Crystal  Space group  Functional  Result
TiPt3  No. 194  r²SCAN  Vzz(Ti) -1.67 ×10²¹ V/m²; electric field gradient asymmetry η at the titanium nucleus 0.00; Ti NQCC (absolute value) 9.95 MHz; highest nuclear quadrupole resonance frequency of titanium 2.13 MHz
Nb4V2Si5  Ibam  r²SCAN  Vzz(V) -4.66 ×10²¹ V/m²; electric field gradient asymmetry η at the vanadium nucleus 1; V NQCC (absolute value) 5.85 MHz; highest nuclear quadrupole resonance frequency of vanadium 1.12 MHz
KAu(NO3)4  P21/c  r²SCAN  Vzz(K) 1.12 ×10²¹ V/m²; electric field gradient asymmetry η at the potassium nucleus 0.79; K NQCC (absolute value) 1.64 MHz; highest nuclear quadrupole resonance frequency of potassium 0.900 MHz
YPt2GaAl  No. 119  r²SCAN  Vzz(Y) 8.83 ×10²¹ V/m²; electric field gradient asymmetry η at the yttrium nucleus 0.00; Vzz(Ga) -1.51 ×10²¹ V/m²; electric field gradient asymmetry η at the gallium nucleus 0.00; Ga NQCC (absolute value) 6.26 MHz; highest nuclear quadrupole resonance frequency of gallium 3.13 MHz
ordered Mg0.75Hg0.25Po  No. 215  r2SCAN+rVV10  Vzz(Mg) -0.155 ×10²¹ V/m²; electric field gradient asymmetry η at the magnesium nucleus 0.00; Mg NQCC (absolute value) 0.745 MHz; highest nuclear quadrupole resonance frequency of magnesium 0.224 MHz; Vzz(Hg) 0.00 ×10²¹ V/m²; Vzz(Po) 39.2 ×10²¹ V/m²
BiMn7O12  C2/m  r2SCAN+U  Vzz(Bi) 3.80 ×10²¹ V/m²; electric field gradient asymmetry η at the bismuth nucleus 0.78; Bi NQCC (absolute value) 38.8 MHz; highest nuclear quadrupole resonance frequency of bismuth 6.14 MHz
Cs3AgSe2  R-3c  r2SCAN+rVV10  Vzz(Cs) 5.48 ×10²¹ V/m²; electric field gradient asymmetry η at the cesium nucleus 0.92; Cs NQCC (absolute value) 0.454 MHz; highest nuclear quadrupole resonance frequency of cesium 0.088 MHz; Vzz(Ag) -23.4 ×10²¹ V/m²; electric field gradient asymmetry η at the silver nucleus 0.00
Ru6ZnSi5  No. 71  r²SCAN  Vzz(Zn) 0.43 ×10²¹ V/m²; electric field gradient asymmetry η at the zinc nucleus 0.63; Zn NQCC (absolute value) 1.27 MHz; highest nuclear quadrupole resonance frequency of zinc 0.356 MHz
NiRuRhPt  I-4m2  r²SCAN  Vzz(Ni) -2.64 ×10²¹ V/m²; electric field gradient asymmetry η at the nickel nucleus 0.02; Ni NQCC (absolute value) 10.4 MHz; highest nuclear quadrupole resonance frequency of nickel 5.18 MHz; electric field gradient asymmetry η at the ruthenium nucleus 0.04
Pb2PdCl6  P21/c  r2SCAN+rVV10  Vzz(Pb) 9.44 ×10²¹ V/m²; electric field gradient asymmetry η at the lead nucleus 0.55
PdSeS  No. 156  r2SCAN+rVV10  Vzz(Se) 2.58 ×10²¹ V/m²; electric field gradient asymmetry η at the selenium nucleus 0.00; Vzz(S) 0.90 ×10²¹ V/m²; electric field gradient asymmetry η at the sulfur nucleus 0.00; S NQCC (absolute value) 1.51 MHz; highest nuclear quadrupole resonance frequency of sulfur 0.755 MHz
Sr3Ca2YTe6  No. 12  r2SCAN+rVV10  Vzz(Ca) 0.16 ×10²¹ V/m²; electric field gradient asymmetry η at the calcium nucleus 0.33; Ca NQCC (absolute value) 0.157 MHz; highest nuclear quadrupole resonance frequency of calcium 0.033 MHz
CeFe4Sb12  Im-3  r²SCAN  Vzz(Fe) 4.49 ×10²¹ V/m²; electric field gradient asymmetry η at the iron nucleus 0.12; Vzz(Sb) -21.6 ×10²¹ V/m²; electric field gradient asymmetry η at the antimony nucleus 0.32; Sb NQCC (absolute value) 283 MHz; highest nuclear quadrupole resonance frequency of antimony 83.4 MHz
LaFe2GeN  No. 63  r²SCAN  Vzz(N) -0.27 ×10²¹ V/m²
CsKEu2Sb2  No. 99  r2SCAN+rVV10  Vzz(Cs) 1.33 ×10²¹ V/m²; electric field gradient asymmetry η at the cesium nucleus 0.00; Cs NQCC (absolute value) 0.111 MHz; highest nuclear quadrupole resonance frequency of cesium 0.024 MHz; Vzz(K) -0.55 ×10²¹ V/m²; electric field gradient asymmetry η at the potassium nucleus 0.00
Sc6PdSb2  No. 189  r²SCAN  Vzz(Pd) 11.9 ×10²¹ V/m²; electric field gradient asymmetry η at the palladium nucleus 0.00; Pd NQCC (absolute value) 189 MHz; highest nuclear quadrupole resonance frequency of palladium 56.8 MHz; Vzz(Sb) -1.05 ×10²¹ V/m²; electric field gradient asymmetry η at the antimony nucleus 0.00
CrFeNi2  P4/mmm  r²SCAN  Vzz(Ni) -0.73 ×10²¹ V/m²; electric field gradient asymmetry η at the nickel nucleus 0.16; Ni NQCC (absolute value) 2.86 MHz; highest nuclear quadrupole resonance frequency of nickel 1.44 MHz
Ra2CeNbO6  No. 12  r2SCAN+U  Vzz(Ra) -3.12 ×10²¹ V/m²; electric field gradient asymmetry η at the radium nucleus 0.72; Vzz(Nb) 0.19 ×10²¹ V/m²; electric field gradient asymmetry η at the niobium nucleus 0.53; Nb NQCC (absolute value) 1.47 MHz; highest nuclear quadrupole resonance frequency of niobium 0.239 MHz
ScZr5N6  No. 12  r²SCAN  Vzz(Sc) -0.30 ×10²¹ V/m²; electric field gradient asymmetry η at the scandium nucleus 0.29; Sc NQCC (absolute value) 1.61 MHz; highest nuclear quadrupole resonance frequency of scandium 0.341 MHz
K2CrSnBr6  No. 14  r2SCAN+U+rVV10  Vzz(K) -0.59 ×10²¹ V/m²; electric field gradient asymmetry η at the potassium nucleus 0.22; K NQCC (absolute value) 0.862 MHz; highest nuclear quadrupole resonance frequency of potassium 0.434 MHz; Vzz(Cr) 8.85 ×10²¹ V/m²; electric field gradient asymmetry η at the chromium nucleus 0.55
CaFe2Ga2C  No. 123  r²SCAN  Vzz(Ca) 0.53 ×10²¹ V/m²; electric field gradient asymmetry η at the calcium nucleus 0.09; Ca NQCC (absolute value) 0.520 MHz; highest nuclear quadrupole resonance frequency of calcium 0.111 MHz; Vzz(Fe) -4.01 ×10²¹ V/m²; electric field gradient asymmetry η at the iron nucleus 0.23
YAlSn2  No. 123  r²SCAN  Vzz(Sn) 16.7 ×10²¹ V/m²; electric field gradient asymmetry η at the tin nucleus 0.46
CuRuF5  No. 44  r²SCAN  Vzz(Cu) 8.48 ×10²¹ V/m²; electric field gradient asymmetry η at the copper nucleus 0.42; Cu NQCC (absolute value) 45.1 MHz; highest nuclear quadrupole resonance frequency of copper 23.2 MHz; Vzz(Ru) -11.3 ×10²¹ V/m²; electric field gradient asymmetry η at the ruthenium nucleus 0.54
Ca4Cu2Ga3  No. 12  r²SCAN  Vzz(Cu) 3.04 ×10²¹ V/m²; electric field gradient asymmetry η at the copper nucleus 0.97; Cu NQCC (absolute value) 16.2 MHz; highest nuclear quadrupole resonance frequency of copper 9.27 MHz
Ce2CoRu3  No. 166  r²SCAN  Vzz(Co) -3.65 ×10²¹ V/m²; electric field gradient asymmetry η at the cobalt nucleus 0.00; Co NQCC (absolute value) 37.1 MHz; highest nuclear quadrupole resonance frequency of cobalt 7.95 MHz; Vzz(Ru) 11.0 ×10²¹ V/m²; electric field gradient asymmetry η at the ruthenium nucleus 0.77
AgZn7  No. 225  r²SCAN  Vzz(Ag) 0.00 ×10²¹ V/m²
RbKTeO4  No. 40  r²SCAN  Vzz(Rb) -5.52 ×10²¹ V/m²; electric field gradient asymmetry η at the rubidium nucleus 0.86; Rb NQCC (absolute value) 17.8 MHz; highest nuclear quadrupole resonance frequency of rubidium 9.94 MHz; Vzz(K) -0.93 ×10²¹ V/m²; electric field gradient asymmetry η at the potassium nucleus 0.96
Nb2NiZn  No. 123  r²SCAN  Vzz(Nb) 1.21 ×10²¹ V/m²; electric field gradient asymmetry η at the niobium nucleus 0.00; Nb NQCC (absolute value) 9.38 MHz; highest nuclear quadrupole resonance frequency of niobium 1.56 MHz; Vzz(Ni) -2.10 ×10²¹ V/m²; electric field gradient asymmetry η at the nickel nucleus 0.00
CH6CdCl3N3  No. 62  r2SCAN+rVV10  Vzz(Cd) 1.91 ×10²¹ V/m²; electric field gradient asymmetry η at the cadmium nucleus 0.65; Vzz(C) 2.73 ×10²¹ V/m²; electric field gradient asymmetry η at the carbon nucleus 0.01
CoNi2Pt3  No. 65  r²SCAN  Vzz(Co) -4.91 ×10²¹ V/m²; Co NQCC (absolute value) 49.9 MHz; highest nuclear quadrupole resonance frequency of cobalt 10.7 MHz
V2RhAl2  No. 139  r²SCAN  Vzz(Al) -1.41 ×10²¹ V/m²; electric field gradient asymmetry η at the aluminum nucleus 0.00; Al NQCC (absolute value) 5.01 MHz; highest nuclear quadrupole resonance frequency of aluminum 1.50 MHz
YCuS2  No. 19  r²SCAN  Vzz(Y) 3.47 ×10²¹ V/m²; electric field gradient asymmetry η at the yttrium nucleus 0.66; Vzz(Cu) 2.65 ×10²¹ V/m²; electric field gradient asymmetry η at the copper nucleus 0.67; Cu NQCC (absolute value) 14.1 MHz; highest nuclear quadrupole resonance frequency of copper 7.55 MHz